Mg4TeSe3 (P63mc) by PBEsol -> cell volume V 445.0 Å³, number of formula units Z 2